Formula & Method & Remark & Result \\
\hline
Sb(0001) on a ZnO(10−10) (wurtzite type) substrate & r²SCAN+rVV10 & - & spacing 2.34 Å \\
Au(001) on Ga2O3(010) (β-gallia structure) & r²SCAN+rVV10 & - & spacing 2.05 Å \\
TiAl(101) on a Sr-terminated SrHfO3(101) (orthorhombic perovskite type) substrate & r²SCAN+rVV10 & - & spacing 2.47 Å \\
Rh(001) on HfO2(210) (polar orthorhombic hafnia structure) & r²SCAN+rVV10 & - & spacing 1.67 Å \\
La(111) on a MoO2(100) (tugarinovite type) substrate & r²SCAN+rVV10 & - & spacing 1.37 Å \\
Co(0001) on an In2O3(11−20) (corundum structure) substrate & r²SCAN+rVV10 & - & spacing 1.51 Å \\
Sb(0001) on a B-terminated YB2(0001) (aluminium diboride type) substrate & r²SCAN+rVV10 & - & spacing 2.03 Å \\
CuAu(101) on a Ga2O3(0001) (corundum structure) substrate & r²SCAN+rVV10 & - & spacing 1.98 Å \\
Cr(110) on SiO2(001) (α-cristobalite structure) & r²SCAN+rVV10 & - & spacing 1.37 Å \\
1L BiOI in contact with IrTe2 & r²SCAN+rVV10 & - & spacing 3.674 Å; work function of the contact 5.139 eV \\
CuPd(110) on YF3(111) (β-YF3 structure) & r²SCAN+rVV10 & - & spacing 1.96 Å \\
Al(001) on a BN(0001) (layered boron nitride structure) substrate & r²SCAN+rVV10 & - & spacing 3.87 Å \\
Rh(111) on a KTaO3(110) (cubic perovskite type) substrate & r²SCAN+rVV10 & - & spacing 1.65 Å \\
Cu3Au(111) on a Ta2O5(110) (B-type pentoxide type) substrate & r²SCAN+rVV10 & - & spacing 2.13 Å \\
Os(0001) on a ZnTiO3(0001) (ilmenite type) substrate & r²SCAN+rVV10 & - & spacing 2.12 Å \\
Pt(001) on PbWO4(101) (scheelite structure) & r²SCAN+rVV10 & - & spacing 2.14 Å \\
Pt(111) on a Ta2C(01−12) (anti-CdI2 type) substrate & r²SCAN+rVV10 & - & spacing 1.72 Å \\
Re(0001) on a Ga2O3(010) (β-gallia structure) substrate & r²SCAN+rVV10 & - & spacing 1.45 Å \\
Rh(001) on a Ca-terminated CaZrO3(010) (orthorhombic perovskite type) substrate & r²SCAN+rVV10 & - & spacing 2.29 Å \\
Cu3Au(111) on a PbWO4(101) (scheelite type) substrate & r²SCAN+rVV10 & - & spacing 2.25 Å \\
Pd(111) on an Al2O3(100) (β-gallia structure) substrate & r²SCAN+rVV10 & - & spacing 2.49 Å \\
monolayer Bi2Se3 on TaN(100) & r²SCAN+rVV10 & the sheet didn't stay whole & spacing 2.57 Å; work function of the contact 3.15 eV; change of vacuum level on adding the sheet 1.73 eV \\
NiAl(110) on a ZrO2(100) (polar orthorhombic hafnia structure) substrate & r²SCAN+rVV10 & - & spacing 1.69 Å \\
Sr(111) on a CaF2(110) (fluorite type) substrate & r²SCAN+rVV10 & - & spacing 2.40 Å \\